Calculated properties

Br10K3Mo2O (I4/mmm, #139); MACE-MPA-0 (machine-learned potential); unit cell volume: 1068 Å³; number of formula units Z: 2; volume per atom: 33.39 Å³
Gd2Ge2O7 (P41212, #92); r²SCAN; unit cell volume: 595.3 Å³; number of formula units Z: 4; volume per atom: 13.53 Å³
Au2CaNa (Cmcm, #63); PBE; unit cell volume (16 atoms): 382.4 Å³
O4PdY2 (I4/mmm, #139); MACE-MPA-0 (machine-learned potential); unit cell volume (Z = 2): 187.6 Å³; volume per atom: 13.40 Å³